orthorhombic Se1 Te1 in Pmmn, #59 by r2SCAN+rVV10 -> free-carrier plasma energy without interband screening 2.37 eV, unscreened plasma energy (minimum over polarisation directions) 0.46 eV, lowest plasmon frequency 5.58 eV, solar absorptance of an opaque sample 56 %, hyperbolic window width 1.21 eV
trigonal S1 Se3 Sn1 Zr1 in P3m1, #156, 2 GPa by HSE06+D3 -> lowest zone-center optical phonon frequency (negative if imaginary) 27.23 1/cm
P42/mnm GeO2(110) on P-4m2 AlInP2(100) [zincblende (110)] by r2SCAN+rVV10 -> separation work 1.09 J m⁻², minimum interfacial distance 1.72 Å, interface dipole 1.27 eV
tetragonal As1 La5 Se4 in I4/mmm, #139 by r2SCAN+rVV10 -> lanthanum 5d occupation number per atom 2.1, lanthanum 4f occupation number per atom 0.2, mean energy of the filled lanthanum 4f states measured from the Fermi level -2.27 eV, arsenic 4s occupation number per atom 1.5, mean energy of the filled arsenic 4s states measured from the Fermi level -10.58 eV, arsenic 4p occupation number per atom 3.7
monoclinic Li1 O8 Sb3 in P2_1/c, #14 by DFT (PBEsol) (remark: doubtful) -> hole effective mass (harmonic mean over directions) 2.069 m_0
rhombohedral Al4 Co1 Ir1 Ni2 in R-3m, #166 by r2SCAN+rVV10 -> density of states within about 0.4 eV of the Fermi energy 0.355 states/eV per atom, spin polarisation near the Fermi level -17.26 %, largest atomic spin magnetic moment 1.265 μB
hexagonal Ac1 Cs1 Se2 in P6_3/mmc, #194, (11-20)-plane biaxial strain: +1.6% by TPSS -> cell volume per atom 40.0 Å³/atom
monoclinic Mg5 Sn6 Y1 in C2/m, #12 by r2SCAN meta-GGA -> principal EFG component Vzz at the Y site -4.38 ×10²¹ V/m², ηQ(Y) 0.57
triclinic Br1 C2 Cl1 La2 N4 in P-1, #2, superlattice with 2/2 periodicity by r2SCAN meta-GGA -> theoretical density 4.755 g cm⁻³, mean nearest-neighbor separation 1.864 Å, a-axis length 5.370 Å, unit-cell edge length b 7.711 Å, c 8.108 Å, mean Cl–neighbor distance (16 nearest neighbors) 3.307 Å
tetragonal Ca1 Pd3 Sc2 in P4/mmm, #123, keeping the CaSc2Ni3 lattice by HSE06 hybrid DFT -> lowest zone-center optical phonon frequency (negative if imaginary) 76.85 1/cm
spinel LiTi2O4 in Fd-3m by r2SCAN meta-GGA -> reflectance contrast between polarisations at 555 nm 0 points
cubic F3 Sc1 in Pm-3m, #221, Al(Sc) center by HSE06 hybrid DFT -> charge-state transition level (+/0) referenced to the VBM 0.61 eV, donor ionization energy (+/0) 8.19 eV
wilkmanite (Ni3Se4) in C2/m by r2SCAN meta-GGA -> bulk modulus B0 82 GPa
monoclinic F7 Ge1 Y1 in P2_1/c, #14 by r2SCAN meta-GGA -> frequency of the strongest IR mode 608 1/cm, integrated intensity of the strongest infrared absorption band 355 km/mol, sum of IR intensities 2750 km/mol, largest ωLO among the polar modes 696 1/cm
orthorhombic Os2 Si3 in Pbcn, #60, Al(Si) center, position 8d, fractional coordinates 0.18, 0.06, 0.59, growth limit with the lowest E_form for this defect by r2SCAN with HSE06 band edges -> formation energy in the 0 charge state with the Fermi level at the valence band maximum 1.04 eV, formation energy in the -1 charge state with the Fermi level at the valence band maximum 1.05 eV
orthorhombic Sn1 Ti5 in Cmmm, #65 by DFT-LDA -> cell volume per atom 16.7 Å³/atom